DFT results

DFT (r2SCAN) gives Zn2Sc6CO (Fm-3m, #225) a colour CIELAB (L*) of 74, a colour CIELAB (a*) of -2, a colour CIELAB (b*) of -1 and a colour CIELAB (C*) of 2. DFT (r2SCAN) predicts that W2Sr3N6 (I4/mmm, #139) has a colour CIELAB (L*) of 61, a colour CIELAB (a*) of 0.00, a colour CIELAB (b*) of -4 and a colour CIELAB (C*) of 4. DFT (r2SCAN) predicts that Au8Y (I4/mmm, #139) has a colour CIELAB (L*) of 85, a colour CIELAB (a*) of 0.00, a colour CIELAB (b*) of 26 and a colour CIELAB (C*) of 26. DFT (r2SCAN) predicts that AuPt2Ni (P4/mmm, #123) has a colour CIELAB (L*) of 86, a colour CIELAB (a*) of -1, a colour CIELAB (b*) of 5 and a colour CIELAB (C*) of 6. r2SCAN+rVV10 gives Tl2SnTe5 (I4/mcm) a colour CIELAB (L*) of 73, a colour CIELAB (a*) of -1, a colour CIELAB (b*) of 0.00 and a colour CIELAB (C*) of 1. DFT (r2SCAN) predicts that AlZn3Cu2 (Fddd, #70) has a colour CIELAB (L*) of 90, a colour CIELAB (a*) of -1, a colour CIELAB (b*) of 1 and a colour CIELAB (C*) of 1. DFT (r2SCAN) gives LaPd2SnSb (P4/nmm) a colour CIELAB (L*) of 76, a colour CIELAB (a*) of -2, a colour CIELAB (b*) of 13 and a colour CIELAB (C*) of 13. DFT (r2SCAN) gives Sn2Ni4Mg3 (P-3m1, #164) a colour CIELAB (L*) of 74, a colour CIELAB (a*) of 0.00, a colour CIELAB (b*) of 2 and a colour CIELAB (C*) of 2. DFT (r2SCAN) predicts that InAg2Mg6 (Immm, #71) has a colour CIELAB (L*) of 93, a colour CIELAB (a*) of 0.00, a colour CIELAB (b*) of 0.00 and a colour CIELAB (C*) of 1. DFT (r2SCAN) gives Pd2AuIn (Fm-3m) a colour CIELAB (L*) of 78, a colour CIELAB (a*) of 2, a colour CIELAB (b*) of 8 and a colour CIELAB (C*) of 8. DFT (r2SCAN) gives RuCoMgGe (F-43m, #216) a colour CIELAB (L*) of 78, a colour CIELAB (a*) of 1, a colour CIELAB (b*) of 4 and a colour CIELAB (C*) of 4. DFT (r2SCAN) predicts that In3Pd2Sc3 (P-62m, #189) has a colour CIELAB (L*) of 79, a colour CIELAB (a*) of 0.00, a colour CIELAB (b*) of 8 and a colour CIELAB (C*) of 8.